DFT (r2SCAN) gives YSr<sub>2</sub>F<sub>7</sub> [#8] a crystallographic density D<sub>x</sub> of 4.75 g/cc, a formation energy with respect to competing phases of -4 meV atom⁻¹ and a crystal binding energy relative to isolated atoms of 5.75 eV per atom.
DFT (r2SCAN) predicts that the (14-50) facet of Au<sub>4</sub>Ca<sub>3</sub> [#148] (outermost layer Au, subsurface Ca) has a displacement of surface gold atoms away from the middle of the slab of -0.22 Å.
r2SCAN+rVV10 gives C7H8O2S [P21/c] an electron effective mass of 7.50 m_0.
DFT (r2SCAN) predicts that the (0001) facet of ScRbO<sub>2</sub> [#194] has an E<sub>vac</sub> − E<sub>VBM</sub> (semilocal DFT) of 1.25 eV and a surface electron affinity (semilocal DFT) of -2.77 eV.
DFT (r2SCAN) gives PtMo<sub>2</sub>C [#164] an interband imaginary permittivity ε″ at 3 eV of 20 and an interband imaginary permittivity ε″ at 5 eV of 12.
DFT (r2SCAN) predicts that TcPuB<sub>2</sub> [#62] has a B 2p PDOS per atom integrated over occupied states of 2.3 and an E<sub>F</sub>-referenced center of mass of the occupied B 2p partial DOS of -3.82 eV.
DFT (r2SCAN) predicts that Ga<sub>4</sub>Zr<sub>8</sub>CN<sub>3</sub> [#164] has a real part of the dielectric function at 633 nm of 4.4 and an optical dielectric constant (imaginary part, 633 nm) of 21.
r2SCAN+rVV10 gives NpTm<sub>2</sub>Rb<sub>2</sub>S<sub>6</sub> [#12] (remark: 4f levels left out) an energy above hull (E<sub>hull</sub>) of 0.0 meV atom⁻¹, a crystallographic density D<sub>x</sub> of 4.95 g/cc and a non-4f contribution to the total magnetic moment of 0.00 μB per formula unit.
SCAN predicts that PdSb<sub>2</sub> (palladium diantimonide) [#58] (+2.4% uniaxial deformation along [010]) has a near-Fermi-level density of states (DOS, window half-width ≈ 0.2 eV) of 0.371 states/eV per atom, a ΔE vs. the undeformed cell of 6.099 meV atom⁻¹ and a σ (uniaxial, tension positive) of 3.314 GPa.
PBEsol+U predicts that CuSrO<sub>2</sub> [#63] has a low-frequency dielectric constant of 13.7.
DFT (r2SCAN) gives Zr<sub>3</sub>C<sub>2</sub>N [#139] a spectral position of the reflectivity minimum of 680 nm and a dip reflectivity R<sub>dip</sub> of 29 %.
GFN1-xTB (tight binding) gives Sn<sub>6</sub>O [#162] an incompressibility of 185 GPa.
DFT (r2SCAN) predicts that Pd9Au2Zn [P4/mmm] has an interband imaginary permittivity ε″ at 3 eV of 9.4 and an interband imaginary permittivity ε″ at 5 eV of 4.9.
r2SCAN+rVV10 and HSE06 gives C<sub>8</sub>H<sub>8</sub>Cl<sub>2</sub>CoN<sub>2</sub>S<sub>2</sub> [#15] a position of the strongest infrared absorption band of 3345 cm-1, an IR intensity of the most intense mode of 1921 km/mol, a ΣI_IR of 9306 km/mol and a highest polar longitudinal optical phonon frequency of 3489 cm-1.
r2SCAN+U+rVV10 shifted to the HSE06 gap predicts that TlSrMnCl5 [C2/c] has a refractive index at 589 nm at 9° to the c axis of 1.74, a refractive index nearly perpendicular to (100) at a wavelength of 589 nm of 1.76 and a refractive index n along [010] at λ = 589 nm of 1.78.
OFR2 predicts that ZrLaAs<sub>2</sub> [#166] has a near-Fermi-level density of states (DOS, window half-width ≈ 0.2 eV) of 0.459 states/eV per atom and a ⟨v<sub>F</sub>⟩ of 5.295 10⁵ m/s.
r2SCAN+D3(BJ) predicts that TiSn2Se6 [P-31m] (on the lattice of TiSn2S6) has a lowest zone-center optical phonon frequency (negative if imaginary) of -59.59 cm-1.
r2SCAN+rVV10 predicts that a neutral Pd-on-Zr antisite (Pd<sub>Zr</sub>) in PdPtZr<sub>6</sub> [#200] (32 atoms per supercell, pure elements as reference) has a formation energy of -0.83 eV.
DFT-PBEsol gives an atomically thin sheet of SnS<sub>2</sub> (stannic sulfide) (under an in-plane biaxial strain of -2.4%) a lowest zone-center optical phonon frequency (negative if imaginary) of 194.5 cm-1.
DFT (r2SCAN) predicts that ErBi₂O₄I [P4/mmm] has an Er RMS displacement per axis at 0 K of 0.032 Å, a Bi RMS displacement per axis at 0 K of 0.030 Å, an O RMS displacement per axis at 0 K of 0.056 Å and an I RMS displacement per axis at 0 K of 0.044 Å.
r2SCAN shifted to the HSE06 gap gives CuAg<sub>3</sub>Na<sub>3</sub>Cl<sub>8</sub> [#12] a calculated optical absorption onset relative to E<sub>g</sub> of 0.06 eV, a photon energy at which the direct absorption coefficient reaches 10 μm⁻¹ of 4.85 eV, a direct optical absorption coefficient α at λ = 589 nm of 1.7 per μm and a η<sub>max</sub> of an ideal 0.5 μm thick solar cell (direct transitions only) of 18.2 %.
r2SCAN+rVV10 gives Bi<sub>2</sub>SrBa<sub>2</sub> [#36] (temp. 600 K) a median phonon mean free path for heat conduction of 8.8 nm, a κ-weighted median phonon speed of 1.3 km/s and a τ<sub>median</sub> of heat-conducting phonons of 5.2 ps.
MS0 predicts that AlIn<sub>2</sub>P<sub>2</sub>As [#164] has an atomic volume of 19.8 Å³ per atom.
DFT (r2SCAN) predicts that Cu<sub>7</sub>Pt<sub>4</sub>Rh [#164] has an atomic volume of 13.2 Å³ per atom.